Task: estimate the r²SCAN+rVV10 result for trigonal GeO$_2$(10$\bar{1}$1) on Lu$_2$O$_3$(100).
Answer: minimum interfacial distance 1.71 angstrom

Q: What does r²SCAN+rVV10 give for I4/mmm In(001) on P21 AsS2(100)?
A: The minimum interfacial distance is 2.59 angstrom and the interface dipole is -0.33 eV.